{"formula": "trigonal Ba2HfTiSe6", "sg": "P3m1", "xc": "HSEsol", "unit-cell volume [Å³]": 263.6, "number of formula units Z": 1}
{"formula": "trigonal Sn9C7", "sg": "P3m1", "xc": "r2SCAN+rVV10", "cell volume V [Å³]": 286.7, "number of formula units Z": 1, "volume per atom [Å³]": 17.92}
{"formula": "rhombohedral aluminum oxide (Al2O3)", "sg": "R-3", "xc": "PET-OMAD-S+D3(BJ) (machine-learned potential)", "cell volume (hexagonal axes, Z = 6) [Å³]": 266.0}
{"formula": "hexagonal Ti4PbGe", "sg": "P-6m2", "xc": "r2SCAN", "unit cell volume (Z = 1) [Å³]": 103.9}
{"formula": "rhombohedral ZnHfO3", "sg": "R-3", "xc": "SevenNet-0 (machine-learned potential)", "unit cell volume (hexagonal axes) [Å³]": 355.8, "number of formula units Z": 6, "volume per atom [Å³]": 11.86}
{"formula": "trigonal copper indium sulfide (CuInS2)", "sg": "P3m1", "xc": "SOGGA", "volume of the conventional unit cell [Å³]": 74.51, "number of formula units Z": 1}
{"formula": "monoclinic CdHgZnSe3", "sg": "Cm", "xc": "r2SCAN", "unit cell volume (12 atoms) [Å³]": 322.1}
{"formula": "triclinic CuAg2P", "sg": "P1", "xc": "r2SCAN+rVV10", "conventional cell volume (Z = 20) [Å³]": 1269}
{"formula": "monoclinic Ba2CaSnTe4", "sg": "P2/m", "xc": "LDA", "volume of the conventional unit cell [Å³]": 282.6, "number of formula units Z": 1}
{"formula": "tetragonal Sn2InTaO6", "sg": "P4/mmm", "xc": "vdW-DF-cx", "volume of the unit cell [Å³]": 136.7, "number of atoms in the cell": 10, "volume per atom [Å³]": 13.67}
{"formula": "monoclinic Rb2AcYS4", "sg": "P2/m", "xc": "TM", "unit cell volume (8 atoms) [Å³]": 236.7}
{"formula": "tetragonal CoCuAl3", "sg": "I4mm", "xc": "PBEsol", "unit cell volume [Å³]": 129.1, "number of atoms in the cell": 10}